NbMoN2 [P63/mmc], (11-20) surface, 5.8 Å film by PET-MAD-S 1.6 (machine-learned potential) -> surface energy 2.55 J/m2
Cs3GaO3 [P21/c], temperature: 300 by Boltzmann equation in PET-MAD, on a structure that the potential relaxed and DFT didn't -> mean lattice thermal conductivity at 300 K by the Boltzmann equation in a learned potential 0.54 W/(m K), lattice thermal conductivity in its best direction at 300 K by the Boltzmann equation in a learned potential 0.64 W/(m K), lattice thermal conductivity in its worst direction at 300 K by the Boltzmann equation in a learned potential 0.48 W/(m K), ratio of the best direction's lattice thermal conductivity to the worst's at 300 K by the Boltzmann equation in a learned potential 1.33, mean lattice thermal conductivity with one isotope of each element at 300 K by the Boltzmann equation in a learned potential 0.54 W/(m K), mean width of the phonons, as a share of their frequency, at 300 K by the Boltzmann equation in a learned potential 5.45 %
half-Heusler TiCoSb by r2SCAN's bands fitted to HSE06's (with spin-orbit coupling) -> band gap of the bands used, in HSE06 with spin-orbit coupling 1.40 eV
HfRuZn4 [F-43m] by r2SCAN shifted to the HSE06 gap -> refractive index at long wavelengths 5.11, electronic permittivity 26.1, refractive index at 589 nm 6.39, onset of direct absorption at 1 per μm 0.65 eV, calculated onset above band gap 0.02 eV, onset of direct absorption at 10 per μm 1.19 eV